Simulation summary

PET-OMat-S (machine-learned potential) predicts that Ga4Ir3Ni in #229 has a conventional cell volume (16 atoms) of 223.7 Å³.
r2SCAN predicts that CaInN3Sr2 in #123 has a cell volume (7 atoms) of 134.6 Å³.